Computed values

A neutral missing rhodium atom (VRh) in RhAg$_2$In (P4/mmm) (relative to the pure elements, supercell of 32 atoms) was studied in r2SCAN meta-GGA, where its E$_f$ equals 0.87 eV.

Within r2SCAN meta-GGA, AgPdO$_3$ (Cmmm) is found to have a ρ$_{calc}$ of 7.40 g/cm3, an E$_{coh}$ of 3.46 eV per atom and a DOS at E$_F$ of 0.411 per eV per atom.

Within r2SCAN meta-GGA, NbRhSn (F-43m) is found to have a lowest Γ-point phonon frequency excluding acoustic modes (imaginary reported as negative) of 187.3 cm-1, a direction-averaged lattice contribution to the thermal conductivity at 300 K of 18.45 W m-1 K-1 and a direction-averaged lattice contribution to the thermal conductivity at 300 K with every element isotopically pure of 18.99 W m-1 K-1.

The (131) surface of TiMnB3 (Cmcm) was studied in PET-MAD, on structures that it relaxed and DFT didn't (remark: on (131), with the saddle 0.56 eV below the gas), where its dissociative adsorption barrier of gas-phase H$_2$O (MLIP, on MLIP-relaxed structures) equals 0.00 eV.

Within r2SCAN meta-GGA, Hf2Pd3Zn2 (C2/m) is found to have an unscreened intraband plasma energy of 3.42 eV, a smallest principal value of unscreened ħω_p of 3.20 eV, a lowest-energy plasmon of 11.80 eV, a localised surface plasmon Q factor (−ε$_1$/ε$_2$) for 633 nm light of 0.26, an absorptance averaged over the solar spectrum in the opaque limit of 43 % and a VLT (10 nm film) of 34 %.

Within r2SCAN meta-GGA, TaNb3Mo4 (Pmmm) is found to have a spectral width of the hyperbolic regime of 0.00 eV and an average interband ε₂ between 800 and 2500 nm of 31.

Within HSE06 hybrid DFT, Cu2UO2(AsO4)2 (C2/m) is found to have a theoretical band gap of 4.04 eV.

Within r2SCAN+SOC, n-type carriers in YAP (YAlO$_3$) is found to have a 900 K Seebeck coefficient when doped to 1e+18 carriers per cubic centimeter of -772 μV/K, a 900 K Seebeck coefficient when doped to 1e+19 carriers per cubic centimeter of -574 μV/K, a 900 K Seebeck coefficient when doped to 1e+20 carriers per cubic centimeter of -377 μV/K and a 900 K Seebeck coefficient when doped to 1e+21 carriers per cubic centimeter of -192 μV/K.

CoSi$_2$Bi (P$\bar{3}$m1) was studied in r2SCAN+rVV10, where its theoretical band gap equals 0.00 eV.

Within r2SCAN+rVV10, Bi$_6$GeTe$_9$I$_2$ (P$\bar{3}$m1) is found to have a ρ$_{calc}$ of 7.13 g/cm3, a ΔE vs. competing phases of 22 meV/atom and an E$_{coh}$ of 2.76 eV per atom.

Ba3Pt2In3 (Cmcm) was studied in r2SCAN meta-GGA, where its absorptive part of the interband relative permittivity at 0.5 eV equals 66, its absorptive part of the interband relative permittivity at 0.75 eV equals 38, its absorptive part of the interband relative permittivity at 1 eV equals 22, its absorptive part of the interband relative permittivity at 1.25 eV equals 18, its absorptive part of the interband relative permittivity at 1.5 eV equals 15 and its absorptive part of the interband relative permittivity at 2 eV equals 10.

LaNiZn2Al (Imm2) was studied in r2SCAN meta-GGA, where its ΔH$_f$ equals -0.40 eV per atom.

Within SevenNet-0+D3(BJ) (machine-learned potential), SnGeS2Se2 (Cm) is found to have a G$_{Hill}$ of 13.47 GPa, a Hill Young's modulus E$_H$ of 33.70 GPa and a Poisson's ratio (Hill) of 0.251.

Within r2SCAN+rVV10, PbSnPoSe (R3m) is found to have a principal component of the electric field gradient at the selenium site of -4.41 ×10²¹ V/m² and an EFG asymmetry parameter η at the Se site of 0.00.

Within r2SCAN meta-GGA, Ba$_4$GdPt$_3$O$_{12}$ (C2/m) is found to have a N(E$_F$) with SOC of 0.42 per eV per atom.

Within PBEsol+D3(BJ), KGeO$_6$I (P312) is found to have an ε$_s$ of 7.3.

Within r2SCAN meta-GGA, Na$_2$PdSnF$_8$ (P$\bar{1}$) is found to have a hole effective mass at 5° from the c axis of 8.6 mₑ, a hole effective mass at 11 degrees from the crystallographic a direction of 20 mₑ and a hole effective mass at 9° from the normal to the ac plane of 26 mₑ.

α-LiSiON was studied in r2SCAN meta-GGA, where its elastic tensor component C$_{11}$ equals 261 GPa, its elastic tensor component C$_{12}$ equals 52.4 GPa, its elastic tensor component C$_{13}$ equals 43.9 GPa, its elastic tensor component C$_{22}$ equals 179 GPa, its elastic tensor component C$_{23}$ equals 47.6 GPa and its elastic tensor component C$_{33}$ equals 298 GPa.

Within r2SCAN meta-GGA, monoclinic Ga$_2$O$_3$ is found to have a ΔH$_f$ of -2.09 eV per atom. As measured, it has a formation enthalpy of -260.3 kcal/mol (β, 298 K).

Within r2SCAN meta-GGA, NiRh$_2$Zn (I$\bar{4}$m2) is found to have a g(E$_F$) of 0.87 per eV per atom.

Within r2SCAN meta-GGA, ScRh$_2$Sb$_2$ (Pmmn) is found to have a N(E$_F$) with SOC of 0.50 per eV per atom.

Within HISS, Cu$_7$AsS$_6$ (P2$_1$3) is found to have a HISS-predicted energy gap of 1.30 eV and a theoretical smallest vertical gap relative to the band gap E$_g$, both from HISS of 0.00 eV.

Within DFT (PBEsol), MgMoF$_6$ (R$\bar{3}$) is found to have an average DOS within approximately ±0.2 eV of the Fermi level of 0.873 states/eV per atom, a spin polarization near E$_F$ of 100 % and a largest atomic spin magnetic moment of 1.241 Bohr magnetons.

Within rMS-RPBEl, Rh$_3$Cu$_5$ (I$\bar{4}$m2) is found to have an average DOS within approximately ±0.2 eV of the Fermi level of 0.957 states/eV per atom.

Within r2SCAN+rVV10, ZrCl3 (P63/mcm) is found to have a VLT (10 nm film) of 98 %, a spectral width of the hyperbolic regime of 2.06 eV and an average interband ε₂ between 800 and 2500 nm of 0.18.

Within r2SCAN+rVV10, UBiSb (P4/nmm) is found to have a maximum integrated spin magnetization within an atomic sphere of 2.40 Bohr magnetons.

Sc$_3$CuAl$_3$Ge$_2$ (P$\bar{6}$2m) was studied in r2SCAN meta-GGA, where its mean atomic volume equals 17.2 Å³/atom.

Within r2SCAN meta-GGA, Ca$_3$VN$_3$ (Cmcm) is found to have a net magnetic moment μ of 0.00 Bohr magnetons per atom.

Within HSE06 hybrid DFT, a missing silicon atom (VSi) in Tb$_3$CuSiSe$_7$ (P6$_3$) (remark: further charges may be stable; 4f levels left out) is found to have a transition level (2−/4−) above E$_v$ of 1.51 eV and a transition level (2−/4−) below E$_c$ of 0.84 eV.

ScCuGa$_2$ (Cmcm) was studied in r2SCAN meta-GGA, where its absorptive part of the interband relative permittivity at 0.5 eV equals 42, its absorptive part of the interband relative permittivity at 0.75 eV equals 30, its absorptive part of the interband relative permittivity at 1 eV equals 25, its absorptive part of the interband relative permittivity at 1.25 eV equals 23, its absorptive part of the interband relative permittivity at 1.5 eV equals 19 and its absorptive part of the interband relative permittivity at 2 eV equals 19.

Im-3m Mo(100) on Pm-3m BaNbO3(100) was studied in r2SCAN+rVV10, where its separation work equals 2.98 J/m^2, its shortest distance across the interface equals 2.14 Å and its ΔΦ (Mo relative to BaNbO$_3$) equals 1.48 eV.

Ga$_3$AlN$_4$ (Pm) was studied in r2SCAN meta-GGA, where its fixed-lattice dE_CBM/dT at 300 K equals -0.17 meV/K, its ZPR_c at fixed lattice constants equals -103 meV and its CBM renormalization at 300 K without thermal expansion equals -129 meV.